We ran r²SCAN on InTiSeS (#160) and found that its cell volume (hexagonal axes, Z = 3) is 266.1 Å³.

When ZnAu<sub>3</sub>Sc<sub>2</sub> (#164) is calculated with HSE, the volume of the unit cell is 110.1 Å³, the number of formula units Z is 1 and the volume per atom is 18.35 Å³.

We ran PET-OMAD-S (machine-learned potential) on ZnSe (#225) and found that its unit cell volume (Z = 4) is 146.5 Å³.

When RuV (#123) is calculated with DFT-LDA, the unit cell volume (2 atoms) is 25.63 Å³.